2H-Si0.5Ge0.5, at 2 GPa / WC / calculated Eg (direct) 0.444 eV
hexagonal GaBr2I [#194] / M05 / calculated bandgap 3.57 eV
monoclinic NaCaMgFeSi4O12 [#5] / r2SCAN+U / Néel temperature TN 10 K / MFA critical temperature Tc 17 K / θCW -16 K / magnon bandwidth 1.9 meV / max. magnon speed 1.3 km/s / minimum magnon velocity v_min 0.29 km/s
anti-K2NiF4-type Ca4Bi2O / r2SCAN+rVV10 / shear modulus of elasticity 34.8 GPa / modulus of elasticity 85.1 GPa / Poisson ratio 0.22 / volumetric mass density 5.40 g/cm^3 / B 51.1 GPa / universal anisotropic index 0.19
C24H32Br2N4O6 [P-1] / DFT-HSE06 / calculated minimum direct band gap 4.22 eV / calculated band gap including spin-orbit coupling 4.22 eV
orthorhombic Ni(O2)2F2 [#29] / r2SCAN+rVV10 / 3d-projected electron count per Ni site in the occupied bands 8.1 / barycentre of the filled part of the Ni 3d band referenced to the valence band edge Ev -1.35 eV / 2p-projected electron count per O site in the occupied bands 3.8 / barycentre of the filled part of the O 2p band referenced to the valence band edge Ev -5.57 eV / 2p-projected electron count per F site in the occupied bands 5.7 / barycentre of the filled part of the F 2p band referenced to the valence band edge Ev -3.19 eV
tetragonal HfTi2Pt4Sb4(001) [#121], outermost layer a half-occupied layer of HfSb2, subsurface 2 Pt, from the bulk band edges / DFT-r2SCAN / surface electron affinity 3.60 eV
tetragonal BaSr2CaNi [#123] / DFT-r2SCAN / Fermi-level DOS projected onto Ba 5d orbitals (per eV per Ba atom) 0.87 / Fermi-level DOS projected onto Sr 4d orbitals (per eV per Sr atom) 0.57 / Fermi-level DOS projected onto Ca 3d orbitals (per eV per Ca atom) 0.32 / Fermi-level DOS projected onto Ni 3d orbitals (per eV per Ni atom) 0.23